Calculated properties

1. In2Ni3Sb (space group Immm, orthorhombic): DFT (LDA) unit cell volume 386.9 Å³, number of atoms in the cell 24
2. NbTl2SCl5 (space group I4mm, tetragonal): rMS-RPBEl (remark: doubtful: it relaxed to a cell whose proportions differ from the given one's by over 8%) unit cell volume (Z = 2) 624.8 Å³
3. HfBa2O4 (space group I4/mmm, tetragonal): MACE-MPA-0 (machine-learned potential) unit cell volume (14 atoms) 240.2 Å³, volume per atom 17.16 Å³
4. Al2RaPo4 (space group Cccm, orthorhombic): r2SCAN+rVV10 unit cell volume (28 atoms) 1096 Å³, volume per atom 39.16 Å³
5. Tb5SiSe4 (space group I4/m): DFT (r2SCAN) unit cell volume 486.8 Å³, number of formula units Z 2, volume per atom 24.34 Å³
6. PtRu2Ta (space group I-4m2, tetragonal): r2SCAN-L unit cell volume 120.7 Å³, number of atoms in the cell 8
7. Y2In3N5 (space group R3m): DFT (r2SCAN) unit cell volume (hexagonal axes, Z = 6) 924.0 Å³
8. Sn8ZnCo (space group C222, orthorhombic): DFT-PBE unit cell volume (20 atoms) 490.2 Å³, volume per atom 24.51 Å³
9. Au2Ca8N3 (space group C2/m, monoclinic): DFT (r2SCAN) unit cell volume (Z = 2) 626.6 Å³
10. Pb3TeSeBr2 (space group P-1, triclinic): PET-MAD-S 1.6 (machine-learned potential) unit cell volume 518.7 Å³, number of formula units Z 2, volume per atom 37.05 Å³
11. cubic antiperovskite Mg3NSb: MACE-MPA-0+D3(BJ) (machine-learned potential) unit cell volume 80.08 Å³, number of atoms in the cell 5, volume per atom 16.02 Å³
12. Cd4Al6O12S (space group I-43m): PET-OMat-S+D3(BJ) (machine-learned potential) unit cell volume 701.4 Å³, number of atoms in the cell 46
13. WVNb3C5 (space group R3m, rhombohedral): PET-OMat-S (machine-learned potential) unit cell volume (hexagonal axes, 30 atoms) 323.3 Å³
14. PbP2O7 (space group R-3, rhombohedral): r2SCAN+rVV10 unit cell volume (hexagonal axes, Z = 3) 422.4 Å³
15. NbN (space group P63mc): PET-OMAD-S (machine-learned potential) unit cell volume (Z = 2) 51.31 Å³, volume per atom 12.83 Å³
16. Ni4MgP2 (space group R-3m, rhombohedral): DFT-PBEsol unit cell volume (hexagonal axes) 260.6 Å³, number of formula units Z 3, volume per atom 12.41 Å³
17. IrFe2 (space group C2/m, monoclinic): SevenNet-0 (machine-learned potential) (remark: doubtful: it relaxed to a cell whose proportions differ from the given one's by over 8%) unit cell volume (Z = 4) 141.9 Å³
18. Ir3Nb (space group P63/mmc, hexagonal): DFT (LDA) unit cell volume 115.2 Å³, number of atoms in the cell 8
19. Ag2KBS3 (space group P2/c, monoclinic): DFT (r2SCAN) unit cell volume 299.3 Å³, number of atoms in the cell 14, volume per atom 21.38 Å³
20. SnMgS2 (space group P4mm): r2SCAN+rVV10 unit cell volume 98.41 Å³, number of formula units Z 1, volume per atom 24.60 Å³
21. Pt2CoGe4 (space group C2/m, monoclinic): DFT-PBEsol unit cell volume 219.6 Å³, number of formula units Z 2, volume per atom 15.69 Å³
22. CuAs2 (space group P21/c, monoclinic): DFT (r2SCAN) unit cell volume (Z = 4) 233.0 Å³
23. Sn2CdBeSb4 (space group I-42m, tetragonal): MACE-MPA-0 (machine-learned potential) unit cell volume (16 atoms) 507.4 Å³
24. BiKP2S6 (space group P21, monoclinic): DFT (r2SCAN) unit cell volume 501.8 Å³, number of formula units Z 2
25. Cu2TaTiSi4 (space group P4mm, tetragonal): DFT (r2SCAN) unit cell volume 109.8 Å³, number of formula units Z 1
26. AlAuMgCa (space group Cmc21, orthorhombic): DFT (r2SCAN) unit cell volume (16 atoms) 349.3 Å³
27. Na5HCl4 (space group C2/m): DFT (r2SCAN) unit cell volume 412.4 Å³, number of atoms in the cell 20
28. ordered Mg0.4Zn0.6O (space group R3m, rhombohedral): rigid-ion Morse (force field) unit cell volume (hexagonal axes) 355.0 Å³, number of atoms in the cell 30
29. Ag3Ir4 (space group Fmmm, orthorhombic): DFT (r2SCAN) unit cell volume (28 atoms) 435.0 Å³, volume per atom 15.54 Å³
30. AgZn2W (space group P4/mmm, tetragonal): r2SCAN+SOC unit cell volume (4 atoms) 60.03 Å³, volume per atom 15.01 Å³
31. ScYLi2Te4 (space group P2/m, monoclinic): DFT-PBEsol unit cell volume 209.8 Å³, number of formula units Z 1
32. Al2BiLaO6 (space group R32, rhombohedral): DFT-PBE unit cell volume (hexagonal axes, Z = 3) 335.3 Å³